Calculated properties

Ag3Ge5As6 in I-43m by HSE06 => calculated least direct gap 0.99 eV
orthorhombic HfTi3Ga4 in Pmma, No. 51 by r2SCAN => net magnetic moment 0.00 μB/atom
monoclinic Na3GaS3 in P2_1/c, No. 14 by r2SCAN => band edge's slope at 300 K (valence edge at a fixed lattice) 0.69 meV/K, band edge's zero point shift (valence edge at a fixed lattice) 185 meV, band edge's shift at 300 K (valence edge at a fixed lattice) 320 meV
tetragonal Ba3TiS5 in I4/mcm, No. 140, Ti self-interstitial (Ti_{i}) by r²SCAN+rVV10 with HSE06 band edges (remark: further charges may be stable) => zero phonon line (hole capture at charge +1) 1.38 eV, relaxation energy (hole capture at charge +1) 0.39 eV, mean phonon energy (hole capture at charge +1) 31 meV, lower bound on the Huang Rhys factor (hole capture at charge +1) 12.6, classical barrier to nonradiative capture (hole capture at charge +1) 0.61 eV, emission peak if radiative (hole capture at charge +1) 0.98 eV